DFT results

r²SCAN+rVV10 shifted to the HSE06 gap predicts that monoclinic O3 Pb1 Ti1 (C2/m, no. 12) has a direct absorption onset at α = 1 μm⁻¹ of 3.83 eV, a calculated excess of the optical onset over the energy gap of 0.38 eV, a direct absorption onset at α = 10 μm⁻¹ of 4.34 eV, a direct absorption coefficient at 589 nm of 0.00 per μm and an ideal solar cell efficiency for a 0.5 μm thick absorber with direct absorption only of 0.2 %.

r²SCAN+rVV10 predicts that trigonal S2 Se2 Ti1 Zr1 (P3m1, no. 156) has a lowest optical phonon frequency at Γ (imaginary shown as negative) of 15.65 cm⁻¹.

DFT-r2SCAN gives cubic K2 O6 Po1 Zr1 (Fm3̄m, no. 225) an atomic volume of 14 Å³/atom.

r²SCAN+rVV10 predicts that Ba3ZnGa (Cmcm) has an interband imaginary permittivity ε″ at 3 eV of 4.4 and an interband imaginary permittivity ε″ at 5 eV of 3.1.

r²SCAN+U gives monoclinic La1 Mn1 O6 Sr1 Ti1 (Pc, no. 7) a separation of the two highest valence bands in the VBM spin channel of 0.00 eV.

r²SCAN+rVV10 predicts that Rb2MnSe2 (Ibam) has an elastic stiffness constant C11 of 35.1 GPa, an elastic stiffness constant C12 of 18.9 GPa, an elastic stiffness constant C13 of 16.2 GPa, an elastic stiffness constant C22 of 44.3 GPa, an elastic stiffness constant C23 of 8.8 GPa and an elastic stiffness constant C33 of 52.1 GPa.

DFT-r2SCAN predicts that trigonal As1 Ca1 O6 Pd1 (P312, no. 149) has a vibrational Helmholtz free energy at 50 K of 71 meV atom⁻¹, a vibrational Helmholtz free energy at 100 K of 70 meV atom⁻¹, a vibrational Helmholtz free energy at 200 K of 62 meV atom⁻¹, a vibrational Helmholtz free energy at 298 K of 48 meV atom⁻¹, a vibrational Helmholtz free energy at 600 K of -32 meV atom⁻¹ and a vibrational Helmholtz free energy at 1000 K of -193 meV atom⁻¹.

r²SCAN with HSE06 band edges gives a sulfur-on-zinc antisite defect in cubic Mg1 S4 Zn3 (P4̄3m, no. 215) a ZPL position for hole capture by a center of charge -1 of 2.04 eV, a reorganisation energy λ for hole capture by a centre of charge -1 of 0.93 eV, a peak emission energy Eem for hole capture at charge -1 (if radiative) of 1.11 eV and a free-to-bound emission linewidth at 300 K (hole capture in charge state -1) of 0.53 eV.

HSE06 with spin–orbit coupling predicts that valence-band holes in tetragonal Mg1 N2 Sn1 (I4̄2d, no. 122) has a S (300 K, doping 1e+18 cm⁻³) of 671 uV/K, a S (300 K, doping 1e+19 cm⁻³) of 474 uV/K, a S (300 K, doping 1e+20 cm⁻³) of 280 uV/K and a S (300 K, doping 1e+21 cm⁻³) of 110 uV/K.

r²SCAN+rVV10 predicts that the IrGe₄ (0001)/LaZn (111) interface has a work of separation of 3.05 J m⁻², a closest atomic contact across the interface of 2.51 Å and a work function of IrGe₄ minus that of LaZn of 2.08 eV.

rVV10 gives a 2D slab of monoclinic Ge1 Te6 Ti1 (C2/m, no. 12) (1 layer) an energy of cleavage of 0.4 J m⁻².

DFT-r2SCAN predicts that hexagonal Ba1 Cu1 Zn1 (P6̄m2, no. 187) has an elastic stiffness constant C11 of 52.7 GPa, an elastic stiffness constant C12 of 40.5 GPa, an elastic stiffness constant C13 of 25.8 GPa, an elastic stiffness constant C33 of 43.3 GPa and an elastic stiffness constant C44 of 8.8 GPa.